[r²SCAN] KU2P3O14(100) surface [Pbcn, no. 60] (remark: perhaps lowered by a distortion): surface energy = 0.76 J/m2
[r²SCAN] SrCa6Ag2(20-1) surface [C2/m, no. 12], outermost layer Ca, subsurface Ca and Ca: surface energy = 0.47 J/m2
[HISS] MgSc3Au2(110) surface [P4/mmm, no. 123], 9.7 Å thick layer (remark: doubtful: it includes the strain energy of another functional's geometry): surface energy = 1.21 J/m2
[r²SCAN] Ba3MgRe2O9(01-12) surface [P-3m1, no. 164]: surface energy = 1.04 J/m2
[r²SCAN] TaAl(110) surface [Cmmm, no. 65]: surface energy = 2.46 J/m2
[r²SCAN] V2O4(SeO3) [P2_12_12_1, no. 19], (110) facet (remark: perhaps lowered by a distortion): surface energy = 0.14 J/m2
[r2SCAN+rVV10] HfOSe(211) surface [P2_13, no. 198]: surface energy = 1.18 J/m2
[r²SCAN] SrReO4 [Pbcn], (101) surface (remark: perhaps lowered by a distortion): surface energy = 0.47 J/m2
[r²SCAN] ordered Cu2Se2.5S0.5(021) surface [Pmmn, no. 59]: surface energy = 0.31 J/m2
[GGA-PBEsol] ScW [P4/nmm], (100) surface, 11.2 Å film: surface energy = 2.38 J/m2
[r2SCAN+rVV10] kesterite-type Cu2ZnSiTe4(101) surface: surface energy = 0.53 J/m2
[r²SCAN] parakeldyshite (Na2ZrSi2O7) [P-1], (1-10) surface: surface energy = 0.89 J/m2
[r²SCAN] TmCuSn(21-30) surface [P6_3/mmc, no. 194], outermost layer Cu (out of CuSn), subsurface Sn (out of CuSn) and 2 Tm: surface energy = 1.48 J/m2
[HISS] Ra2SrPo3 [P-3m1], (10-10) surface, 8.7 Å film (remark: doubtful: it includes the strain energy of another functional's geometry): surface energy = 0.57 J/m2
[r2SCAN+rVV10] Bi4P2Te3(0001) surface [P-3m1, no. 164]: surface energy = 0.16 J/m2
[r²SCAN] SrCu2GeS4(01-14) surface [P3_221, no. 154]: surface energy = 0.60 J/m2
[r2SCAN+rVV10] CdGa4P4S(11-23) surface [R3m, no. 160] (remark: may be polar): surface energy = 1.12 J/m2
[r²SCAN] Ba2CdTaO6(100) surface [Fm-3m, no. 225]: surface energy = 1.09 J/m2
[r2SCAN+rVV10] CuHgZnAlS4(101) surface [I-4, no. 82]: surface energy = 0.62 J/m2
[MACE-MPA-0 (machine-learned potential)] B5P2AsSb2(11-20) surface [R3m, no. 160], 3.4 Å thick layer: surface energy = 0.61 J/m2
[r²SCAN] Mn3FeSi4 [R3], (0001) surface: surface energy = 2.06 J/m2
[r²SCAN] Ba24IrSb7(BO3)8(11-22) surface [P-3m1, no. 164]: surface energy = 0.66 J/m2
[PBEsol+D3(BJ)] BaSr3S4 [P4/mmm], (110) surface, 9.1 Å film (remark: doubtful: it includes the strain energy of another functional's geometry): surface energy = 0.68 J/m2
[r²SCAN] Ti4CN3(01-18) surface [R-3m, no. 166], outermost layer Ti4CN3, subsurface Ti4CN3: surface energy = 1.57 J/m2
[r²SCAN] CaAuP(10-10) surface [P6_3/mmc, no. 194], outermost layer AuP, subsurface 2 Ca: surface energy = 1.07 J/m2
[rev-vdW-DF2] rhombohedral Sb(0001) surface: surface energy = 0.31 J/m2
[r²SCAN] Zr3Ni6Be2 [Im-3m], (321) surface, no spin: surface energy = 2.38 J/m2
[GGA-PBEsol] Hf2Ru(10-10) surface [P-3m1, no. 164] (remark: perhaps lowered by a distortion): surface energy = 1.86 J/m2
[r²SCAN] rocksalt YN(100) surface, outermost layer YN, subsurface YN: surface energy = 1.13 J/m2
[r²SCAN] MgSi3P2(112) surface [I-4m2, no. 119]: surface energy = 0.86 J/m2
[r²SCAN] SrRh2As2 [I4/mmm], (001) surface, another cut: surface energy = 0.71 J/m2
[GGA-PBEsol] V2BC(010) surface [Cmcm, no. 63]: surface energy = 2.46 J/m2